Simulation summary

With r²SCAN, we obtain for Pb3ZrTi2O9 [Cm, monoclinic] an E_above_hull of 20 meV per atom, a cohesive energy E_c of 5.86 eV atom⁻¹, a crystal density of 7.83 g/cm^3 and a heat of formation with spin-orbit effects included of -2.526 eV atom⁻¹.